Calculated properties

- WNiRh6 [C2/m]: r2SCAN states at the Fermi level per eV per atom of its element (W 5d) 0.64, states at the Fermi level per eV per atom of its element (Ni 3d) 1.43, states at the Fermi level per eV per atom of its element (Rh 4d) 1.09
- spinel zinc cobaltite: r2SCAN+U highest polar longitudinal frequency 724 cm-1
- Li2B3O4F3 [P2_12_12_1]: r2SCAN vibrational free energy (50 K) 107 meV/atom, vibrational free energy (100 K) 105 meV/atom, vibrational free energy (200 K) 98 meV/atom, vibrational free energy (298 K) 86 meV/atom, vibrational free energy (600 K) 21 meV/atom, vibrational free energy (1000 K) -114 meV/atom
- IrSi3P2 [P1]: r2SCAN largest Pockels coefficient 2.01 pm/V, largest n3r 132 pm/V, largest n3r over the permittivity along the field 6.75 pm/V
- Ca2Y2Rh3 [R-3m]: r2SCAN states at the Fermi level per eV per atom of its element (Ca 3d) 0.34, states at the Fermi level per eV per atom of its element (Y 4d) 0.42, states at the Fermi level per eV per atom of its element (Rh 4d) 0.24
- Ca2ZrTiO6 [P2_1/c]: r2SCAN (remark: without LO-TO splitting) highest zone-center phonon 789 cm-1
- KScGeBr3Cl3 [P1]: PET-MAD-S 1.6 (machine-learned potential) lowest optical phonon at the zone centre (negative if imaginary) 22.24 cm⁻¹
- Ni2ZnSi [P4/mmm]: r2SCAN states at the Fermi level 0.36 per eV per atom
- C6H5I2N [P212121]: rVV10 hole mass (harmonic mean over directions) 3.622 m_e
- Zr3S [Cmcm]: r2SCAN bulk modulus 123 GPa
- Co2Se2ICl [Pmm2]: r2SCAN+rVV10 mean Bader basin volume (Co) 10.4 Å³, mean Bader basin volume (Se) 21.6 Å³, mean Bader basin volume (I) 37.7 Å³, mean Bader basin volume (Cl) 26.9 Å³
- Ca2MgRh2 [Immm], neutral calcium-site vacancy (VCa): r2SCAN change of the net moment by a vacancy 0.00 μB
- Na2In2Te3S [C2]: r2SCAN+rVV10 distance to the next valence band 0.37 eV
- Sr2Ca2Sb2O [I4/mmm], (001) surface: r2SCAN+rVV10 surface ionization energy 3.28 eV
- HfRh4Zn3 [R-3m]: r2SCAN mean interband ε2 from 800 to 2500 nm 26
- K2SnSe3 [P-1]: HSE06 computed band gap 2.61 eV
- Ba3Sn2O7 [I4/mmm], electrons as charge carriers: HSE06+SOC Seebeck coefficient at 300 K (doping 1e+18 per cm³) -368 μV/K, Seebeck coefficient at 300 K (doping 1e+19 per cm³) -182 μV/K, Seebeck coefficient at 300 K (doping 1e+20 per cm³) -56 μV/K
- K2NiF4-type dicalcium silicate [I4/mmm]: r2SCAN mean phonon frequency (Ca) 239 cm-1, mean phonon frequency (Si) 487 cm-1, mean phonon frequency (O) 465 cm-1
- K2Y2Sb2S9 [Pba2]: r2SCAN formation energy -1.28 eV/atom
- Ir2ZnSi [P4/mmm]: r2SCAN-L formation energy -0.40 eV/atom
- Cs2Pt3S4 [Fmmm]: r2SCAN+SOC undoped conductivity over relaxation time (a, 900 K) 0.00029 ×10¹⁸ per Ω m s, undoped conductivity over relaxation time (b, 900 K) 0.00022 ×10¹⁸ per Ω m s, undoped conductivity over relaxation time (c, 900 K) 0.00011 ×10¹⁸ per Ω m s
- Cd7Se6Te [R3m]: HSE06 formation energy -0.74 eV/atom
- non-crystalline (Hf0.52Si0.48)O2: r2SCAN+rVV10 (remark: a learned potential made the glass) density 5.712 g/cm³, Young's modulus 94.178 GPa, mean coordination of the cations 5.070, mean bond length 1.912 Å, formation energy -3.306 eV/atom
- Ge3Te2Se [P-3m1]: r2SCAN+rVV10 computed band gap 0.15 eV
- Ni2CuAl [I4/mmm], under biaxial strain of +1% in the (001) plane: r2SCAN lowest optical phonon at the zone centre (negative if imaginary) 197.0 cm⁻¹
- Al5C3N [P6_3mc]: HSE06+SOC undoped Seebeck coefficient (a, 900 K) -581 μV/K
- HfNbGe [I4/mmm]: PBEsol formation energy -0.68 eV/atom
- silica [C222_1]: r2SCAN electron density of states mass 0.55 m_e, effective density of conduction states at 300 K 1e+19 per cm³, distance to the next conduction band 2.05 eV, hole mass 2.8 m_e, hole density of states mass 6.8 m_e, effective density of valence states at 300 K 4.5e+20 per cm³
- ScTe3 [Cmcm]: r2SCAN+rVV10 shear modulus 22.1 GPa, Young's modulus 57.3 GPa, Poisson ratio 0.30, density 6.34 g/cm³, hydrostatic bulk modulus 42.1 GPa, universal anisotropy index 2.7
- LaRuAsO [P4/nmm]: r2SCAN interband ε2 (3 eV) 10, interband ε2 (5 eV) 5.5
- Sr3TaVO8 [R3m]: HSE06 volume 15.0 Å³/atom
- β-potassium tetrafluoroargentate(II), temperature: 300 K: r2SCAN frequency below which heat is carried (50%) 44 cm-1, frequency below which heat is carried (90%) 144 cm-1